First-principles data

Crystal	Symmetry	System	Theory	Remark	Result
FrFe2Te3	No. 63	-	r2SCAN+rVV10	-	mean electron effective mass 2.70 m_e
SrCu2O2	No. 141	+0.8% [110] uniaxial strain	PBEsol	-	lowest optical phonon at the zone centre (negative if imaginary) 51.43 cm⁻¹; mean electronic relative permittivity 6.262; long-wavelength refractive index (mean over directions) 2.502
Ag2SiSe3	No. 36	hole transport	HSE06 + spin-orbit coupling	-	highest power factor over relaxation time (with a coefficient of at least 100 microvolt per K, 600 K) 15 ×10¹⁰ W/(m K² s)
CsZnScTe2Se	No. 63	-	r2SCAN+rVV10	-	energy above hull 16 meV/atom; cohesive energy 3.71 eV/atom; density 5.16 g/cm³; formation energy with spin-orbit coupling -1.307 eV/atom
Ti7Ta	No. 38	-	r2SCAN	the magnetic order is undecided	net magnetic moment 0.00 μB/atom
rhombohedral Ni3C(01-12) on tetragonal Hf2Ge(211)	-	-	r2SCAN+rVV10	-	work of separation 4.19 J/m²; shortest distance across 2.29 Å; contact potential 0.35 eV
RbMgInBr6	No. 149	-	HSE06	-	formation energy -1.47 eV/atom
Cr(NH3)4(OH)Cl2·2H2O	No. 2	-	r2SCAN+U+rVV10	-	mean electron effective mass 8.60 m_e
AgPu(SO4)2	No. 12	-	r2SCAN	-	formation energy -1.80 eV/atom
PdAgAu14	Amm2	-	r2SCAN	-	mean Bader charge (Pd) 0.03 e; mean Bader charge (Ag) 0.29 e; mean Bader charge (Au) -0.02 e
Sb2Te5	No. 12	-	r2SCAN+rVV10	has imaginary modes	most imaginary phonon frequency -7 cm-1; highest phonon frequency 187 cm-1
MgZrPd2Bi2	No. 122	-	r2SCAN	-	mean Bader basin volume (Mg) 6.9 Å³; mean Bader basin volume (Zr) 16.1 Å³; mean Bader basin volume (Pd) 24.8 Å³; mean Bader basin volume (Bi) 31.6 Å³
Ba2CaBi2	No. 36	-	r2SCAN and r2SCAN+rVV10	-	static dielectric constant 14.9
Be2Cd2ZnHgS6	Cm	+1.5% shear strain between [100] and [010]	r2SCAN	-	lowest optical phonon at the zone centre (negative if imaginary) 25.01 cm⁻¹; mean electronic relative permittivity 5.786; long-wavelength refractive index (mean over directions) 2.405
Ga3VO7	No. 160	(11-20) face, outermost layer GaO, subsurface O, from the bulk band edges	r2SCAN	-	surface ionization energy 8.31 eV
Tm3Pd3Ga8	No. 71	(001) face	r2SCAN	-	adsorption energy of whole H2 in r2SCAN -0.22 eV